Task: estimate the PBEsol result for RbKNaP in P6_3mc.
Answer: ΔHf -0.3 eV atom⁻¹

Q: What does r2SCAN give for ScMo2Al4 in I4/mmm?
A: The ΔHf is -0.4 eV atom⁻¹.

Task: estimate the PBEsol result for Ba2B6O9(OH)4 in P2_1.
Answer: ΔHf -2.4 eV atom⁻¹

Q: What does r2SCAN give for CoNiRh4Ga2 in P4/mmm?
A: The ΔHf is -0.4 eV atom⁻¹.